Ba4GeTe2 in Cmcm by r2SCAN meta-GGA => net moment 0.00 μB/formula unit
Gd₂(CN₂)NBr in Cmmm by r2SCAN meta-GGA (remark: the magnetic order is undecided) => magnetic moment per formula unit 0.00 μB
V₃Co₂SiN in Fd-3m by r2SCAN meta-GGA => net magnetic moment 3.13 μB per formula unit
CaCoP in I41md by DFT (PBE) => magnetic moment 0.29 μB per formula unit
Ba₂MgZr₃O₉ in P4/mmm by r²SCAN+rVV10 => net moment 0.00 μB/formula unit
Ba₅Ga₅Pb in P-6m2 by r2SCAN meta-GGA => net moment 0.00 μB/formula unit
lead tin fluoride (PbSnF₄) in P2₁ by r2SCAN meta-GGA => net moment per formula unit 0.00 μB
Hf3Zr3ReBi2 in P-62m by r2SCAN meta-GGA => total magnetic moment 0.00 μB per formula unit